Computed values

With r2SCAN+rVV10 with HSE06 band edges, we obtain for As2Te3 (001) on a K2SnCl6 (110) substrate a barrier height for holes going from the film to the substrate of 3.41 eV and a barrier height for electrons going from the substrate to the film of 0.38 eV.

Calculations on cubic TmTl3 (Pm-3m) with DFT-r2SCAN yield a one-dimensional rms displacement of Tm atoms at 298 K of 0.126 Å and a one-dimensional rms displacement of Tl atoms at 298 K of 0.125 Å.

With LAK, we obtain for monoclinic NbSnS3Se (Pm) an electronic DOS in a window of about ±0.4 eV centered on the Fermi energy of 0.365 states/eV per atom.

Calculations on Sc4InAl (P-6m2) (+3% shear strain between [0001] and [1-100]) with DFT-PBEsol yield a softest optical mode frequency at q = 0 (negative if unstable) of 77.06 cm-1.

With HLE17, we obtain for CrCo7 (P4/mmm) an electronic DOS in a window of about ±0.2 eV centered on the Fermi energy of 0.691 states/eV per atom and a spin polarization near the Fermi level of -21.40 %.

Calculations on trigonal CaLaPt2Ga2 (P-3m1) with DFT-r2SCAN yield a shortest Pt–Ga bond length of 2.55 Å, a shortest Ca–Ga bond length of 3.12 Å and a shortest La–Pt bond length of 3.23 Å.

Calculations on monoclinic Cs2ReI4Cl2 (C2/m) with DFT-HSE06 yield a calculated direct band gap of 2.36 eV.

Calculations on TmNpO4 (R-3m) with DFT-r2SCAN yield a net moment of the non-4f electrons of 2 μB per formula unit and a magnetisation excluding the 4f contribution of 0.31 T.

Calculations on BiCuPtS3 (P212121) with DFT-r2SCAN yield a barycentre of the filled part of the Pt 5d band referenced to the valence band edge E_v of -3.53 eV, a S 3p PDOS per atom integrated over occupied states of 4.6 and a barycentre of the filled part of the S 3p band referenced to the valence band edge E_v of -3.96 eV.

Calculations on Cs3TcH8 (I-42m) with DFT-HSE06 yield a calculated direct band gap of 3.17 eV and a calculated band gap with SOC of 3.18 eV.

With DFT-r2SCAN, we obtain for tetragonal Sr2Rh4ZnSn3 (P-4m2) a real permittivity ε′ at 633 nm of -5.7 and an ε_2 at 633 nm of 16.

Calculations on trigonal SiO2 (10-10)/Fe2O3 (01-12) with r2SCAN+rVV10 yield a shortest film–substrate distance of 1.63 Å.

With DFT-r2SCAN, we obtain for Ti4MnBi2 (I4/mcm) a saturation magnetic polarisation J_s of 0.081 T and a spin polarization at E_F of 78 %.

Calculations on triclinic C5H9N9O2S (P-1) with DFT-HSE06 yield a calculated direct band gap of 4.01 eV and a calculated band gap with SOC of 3.69 eV.

With N12-SX, we obtain for the (1 0 0) facet of tetragonal CsLiCdTe2 (I-4m2) (4.6 Å film) a calculated lowest direct band-gap energy E_dir of 2.821 eV.

Calculations on gamma-germanium selenide (P63mc) (at 300 K) with r2SCAN+rVV10 yield a median group speed of heat-carrying modes in the direction of poorest heat conduction of 1.3 km s⁻¹ and a median heat-carrier lifetime in the least thermally conductive direction of 59 ps.